First-principles data

Cu2 Si1 Te4 (space group No. 111) by r2SCAN+rVV10 -> CIELAB lightness L* 50, a* value 4, CIELAB b* -11, C*_ab 12
Al16 La2 Pd9 (space group No. 71) by DFT (r2SCAN) -> 5d-projected electron count per La site in the occupied bands 2.2, occupied La 5d band center relative to the Fermi level -2.29 eV, 4f-projected electron count per La site in the occupied bands 0.2, occupied La 4f band center relative to the Fermi level -1.81 eV, 4d-projected electron count per Pd site in the occupied bands 9.3, occupied Pd 4d band center relative to the Fermi level -4.22 eV
N1 O1 S2 Y3 (space group No. 12), S-on-N antisite defect by hybrid DFT (HSE06) (remark: further charges may be stable) -> (1+/0) level relative to the valence band maximum 3.16 eV, (1+/0) level's depth below the conduction band minimum 0.07 eV
F3 Na1 V1 (space group No. 62) by r2SCAN+U -> distance between the nearest vanadium and fluorine atoms 2.08 Å, distance between the nearest sodium and fluorine atoms 2.27 Å
beta-SiC, Si-site Cr by r2SCAN, against HSE06's band edges -> donor ionization energy 1.64 eV, depth of the deepest CTL from the closest band edge 0.59 eV
B6 Nd1 (space group No. 221) by revPBE+D3 -> C33 485 GPa, C44 70.5 GPa, C66 70.5 GPa [experiment: C44 = 59 GPa (single crystal, 200 K, ultrasonic)]
Ta₂B(101) [I4/mcm] grown on Ga₂AsP(100) [P4̄m2] [zincblende (110)] by r2SCAN+rVV10 -> shortest nearest-neighbor distance across the interface 2.03 Å, interfacial dipole -0.81 eV
C4H12AlN (space group P21/c) by r2SCAN+rVV10 -> distance between the nearest hydrogen and carbon atoms 1.09 Å, distance between the nearest nitrogen and carbon atoms 1.49 Å, distance between the nearest hydrogen and aluminum atoms 1.59 Å
Ag2 Ba2 O2 Se2 Zn1 (space group No. 64), n-type conduction by r2SCAN + SOC -> thermoelectric power at 900 K and a carrier density of 1e+18 cm⁻³ -479 μV/K, thermoelectric power at 900 K and a carrier density of 1e+19 cm⁻³ -285 μV/K, thermoelectric power at 900 K and a carrier density of 1e+20 cm⁻³ -117 μV/K
Au1 Ca4 N2 (space group No. 63) by hybrid DFT (HSE06) -> calculated band gap E_g 0.00 eV
B1 Ba3 O3 P1 (space group No. 194), P-on-B antisite defect, in the growth that favours it most by r2SCAN with HSE06 band edges (remark: further charges may be stable) -> formation energy with the Fermi level at midgap 0.71 eV
γ-MnS by DFT (r2SCAN) -> F_vib including zero-point energy at 50 K 37 meV per atom, F_vib including zero-point energy at 100 K 33 meV per atom, F_vib including zero-point energy at 200 K 16 meV per atom, F_vib including zero-point energy at 298 K -12 meV per atom, F_vib including zero-point energy at 600 K -138 meV per atom, F_vib including zero-point energy at 1000 K -363 meV per atom
Cu1 Ta2 (space group No. 11) by hybrid DFT (HSE06) -> lowest zone-center optical phonon frequency (negative if imaginary) 66.40 cm-1
Ag3 Cl8 Sb1 (space group No. 21) by r2SCAN+rVV10 -> electron effective mass m* 2.40 mₑ
Ca1 In6 La1 (space group No. 225) by DFT (r2SCAN) -> second-highest principal plasma energy divided by the highest 1, solar absorptance α_s (flat surface) 23 %, luminous transmittance in daylight (10 nm film) 22 %, −Re(ε)/Im(ε) at a wavelength of 800 nm 0.79, optical reflectance for 800 nm light 77 %, ΔR between polarizations at 800 nm 0 points
MgCd3(SeO3)4 (space group P-1) by hybrid DFT (HSE06) -> calculated smallest direct band-gap energy E_g,dir 5.38 eV, calculated band gap including spin-orbit coupling 5.33 eV
Ti₃GeC₂ MAX phase by DFT-PBE -> ΔE_f -0.85 eV atom⁻¹
thortveitite-type Zn₂P₂O₇, Zn-site Al, in the growth that favours it most by r2SCAN with HSE06 band edges (remark: further charges may be stable) -> formation energy with the Fermi level at midgap 0.08 eV
PaPuN2Se (space group I4mm) by hybrid DFT (HSE06) -> calculated smallest direct band-gap energy E_g,dir 1.73 eV
Pr1 Sn2 (space group No. 65) by DFT (r2SCAN) -> ΔE_f -0.68 eV atom⁻¹
Pt1 Y8 Zn2 (space group No. 12) by DFT (r2SCAN) -> DOS at the Fermi level 0.74 per eV per atom
Cu1 Mg1 O4 Ti1 (space group No. 74) by r2SCAN+U -> incompressibility 161 GPa
In2 Se3 Te1 Zn1 (space group No. 1) by r2SCAN+rVV10 -> stiffness matrix element C11 50.8 GPa, stiffness matrix element C12 31.3 GPa, stiffness matrix element C13 28.4 GPa, stiffness matrix element C22 52.0 GPa, stiffness matrix element C23 28.4 GPa, stiffness matrix element C33 52.1 GPa
Hf2 N2 O1 (space group No. 1) by DFT (r2SCAN) -> stiffness matrix element C24 0.6 GPa, stiffness matrix element C25 2.5 GPa, stiffness matrix element C26 -6.9 GPa, stiffness matrix element C34 2.5 GPa, stiffness matrix element C35 1.3 GPa, stiffness matrix element C36 8.8 GPa